{"formula": "HfZrSbP", "sg": "P63mc, No. 186", "xc": "r²SCAN", "electric field gradient Vzz at P [×10²¹ V/m²]": 0.38, "phosphorus electric field gradient (EFG) asymmetry parameter": 0.00}
{"formula": "BaCa2Zn2", "sg": "P21/m, No. 11", "xc": "r²SCAN", "electric field gradient Vzz at Ba [×10²¹ V/m²]": -3.41, "barium electric field gradient (EFG) asymmetry parameter": 0.19, "magnitude of CQ(Ba) [MHz]": 19.4, "maximum barium nuclear quadrupole resonance (NQR) frequency [MHz]": 9.77}